With HSE, we obtain for orthorhombic dizinc titanate (Zn2TiO4) (Imma) a theoretical direct gap E_g^dir of 3.40 eV and a theoretical SOC-corrected band gap of 3.16 eV. As measured, Zn2TiO4 (cubic inverse spinel, Fd-3m) has an optical gap of 3.44 eV (direct Tauc plot, phase assigned within multiphase powder, diffuse reflectance Tauc plot).
With r²SCAN, we obtain for perovskite Ti3AlC an interband contribution to ε_2 at 0.5 eV of 23, an interband contribution to ε_2 at 0.75 eV of 23, an interband contribution to ε_2 at 1 eV of 18, an interband contribution to ε_2 at 1.25 eV of 16, an interband contribution to ε_2 at 1.5 eV of 13 and an interband contribution to ε_2 at 2 eV of 20.
Calculations on tetragonal YPdCuGa2 (I-4m2) with r²SCAN yield an optical absorption per unit volume of a small spherical particle in water between 400 and 700 nm of 33 μm²/μm³ and an optical absorption per unit volume of a small spherical particle in water between 700 and 1350 nm of 3.4 μm²/μm³.
With r2SCAN+U, we obtain for orthorhombic CrMoO4 (Cmmm) an atomic volume of 10.6 Å^3/atom.
Calculations on tetragonal Cr2Rh9Pd (P4/mmm) with r²SCAN yield a Cr magnetic moment of 2.64 Bohr magnetons and a Pd magnetic moment of -0.24 Bohr magnetons.
Calculations on Pm on Li's site in LiTiF5 (C2/c) with r2SCAN with HSE06 band edges (remark: further charges may be stable) yield a number of unpaired spins in the +2 charge state (4f electrons not counted) of 0.00 and a number of unpaired spins in the +1 charge state (4f electrons not counted) of 1.
With r2SCAN+rVV10, we obtain for an orthorhombic PtGe2(110)/rhombohedral B6P(10-11) junction a closest atomic contact across the interface of 1.97 Å and a dipole potential step across the interface of -1.29 eV.
With r²SCAN, we obtain for tetragonal TiNbMnRh (P4mm) an interband contribution to ε_2 at 3 eV of 19 and an interband contribution to ε_2 at 5 eV of 12.
With r²SCAN, we obtain for the 121Sb Mössbauer spectrum of Y3SbS2 (P-3m1) a Sb isomer shift relative to InSb of 1.58 mm/s, an antimony nuclear quadrupole coupling e²Qq of -1.13 mm/s, an EFG tensor eigenvalue V_zz for Sb of 2.58 ×10²¹ V/m² and an electric field gradient asymmetry η at the antimony nucleus of 0.00.
With r²SCAN, we obtain for tetragonal Sc2AgAl (P4/mmm) an EFG tensor eigenvalue V_zz for Sc of -0.17 ×10²¹ V/m², an electric field gradient asymmetry η at the scandium nucleus of 0.00, a modulus of the scandium nuclear quadrupole coupling e²Qq/h of 0.898 MHz, a highest Sc NQR frequency of 0.192 MHz, an EFG tensor eigenvalue V_zz for Ag of 1.05 ×10²¹ V/m² and an electric field gradient asymmetry η at the silver nucleus of 0.00.
With r²SCAN, we obtain for monoclinic Lu2MoO6 (C2/c) a position of the strongest infrared absorption band of 718 cm⁻¹, an intensity of the strongest IR band of 1138 km/mol, a sum of IR intensities of 8084 km/mol and a highest polar LO phonon frequency of 880 cm⁻¹.
Calculations on PdAu4Zn (C2/m) with r²SCAN yield an optical absorption per unit volume of a small spherical particle in water between 400 and 700 nm of 24 μm²/μm³ and an optical absorption per unit volume of a small spherical particle in water between 700 and 1350 nm of 3.7 μm²/μm³.
With r2SCAN+rVV10, we obtain for triclinic C7H13O8N (P1) an electron effective mass at 14° from the b axis of 2.5 m₀ and a m_e* (16° from a*) of 7.6 m₀.
With r2SCAN+rVV10, we obtain for La6SCl8 (R-3) a ΔE_f of -2.34 eV/atom.
With r2SCAN+rVV10 with HSE06 band edges, we obtain for Fm-3m ZrN(100) on P-3m1 Cs2PtC2(11-20) (remark: this method failed a lab check: a barrier's change between two metals on one substrate) an n-type barrier height of 0.05 eV and a p-type barrier height of 1.47 eV.
Calculations on orthorhombic Pd4Ag2ZnHg (Pmmm) (3:3 superlattice) with HSE12s yield a theoretical VBM–CBM gap of 0.00 eV.
With r2SCAN+rVV10, we obtain for AgNb2PS10 (C2/c) a distance to the convex hull of 0.0 meV per atom, a cohesive energy of the solid of 4.31 eV/atom and a calculated density of 3.56 g/cm3.
Calculations on the 119Sn Mössbauer spectrum of Hf5CoSn3 (P63/mcm) with r²SCAN yield a δ_IS (Sn, rel. to CaSnO3 or SnO2) of 1.64 mm/s, a quadrupole splitting ΔE_Q of Sn of 1.01 mm/s, an EFG tensor eigenvalue V_zz for Sn of -10.9 ×10²¹ V/m² and an electric field gradient asymmetry η at the tin nucleus of 0.85.
With r²SCAN, we obtain for orthorhombic barium orthoborate (Ba3(BO3)2) (Pnnm) a distance to the convex hull of 71 meV per atom, a cohesive energy of the solid of 6.19 eV/atom and a calculated density of 4.68 g/cm3.
Calculations on Fe vacancy (Vac_Fe) diffusion in orthorhombic triiron boride (path: the easiest that leads in all three directions) with r2SCAN on a learned potential's paths yield a migration energy for three-dimensional diffusion of 1.24 eV.
Calculations on cubic CrIrCoSn (F-43m) with r²SCAN yield a DOS within ~0.2 eV of E_F of 0.520 states/eV per atom, an average v_F of 2.140 10⁵ m/s, a spin polarization near E_F of 88.39 % and a largest on-site spin moment of 2.595 Bohr magnetons.
Calculations on hexagonal Zr6SnPb (P-6m2) (1:1 superlattice) with r2SCAN-L yield a DOS within ~0.4 eV of E_F of 0.985 states/eV per atom.
With r²SCAN, we obtain for Ta6MnRu5 (Immm) an average Bader charge of Ta of 1.09 e, an average Bader charge of Mn of -0.41 e and an average Bader charge of Ru of -1.22 e.
Calculations on Ti-Si-Nb-O glass (cation ratio Ti:Si:Nb = 47:31:22) with r2SCAN+rVV10 (remark: a learned potential made the glass; this method failed its lab check; its conductivities tend to be low) yield a κ_AF(100 K) of 0.441 W/(m K), a κ_AF(150 K) of 0.612 W/(m K), a κ_AF(200 K) of 0.735 W/(m K), a κ_AF(250 K) of 0.826 W/(m K), a κ_AF(400 K) of 0.988 W/(m K) and a κ_AF(500 K) of 1.04 W/(m K).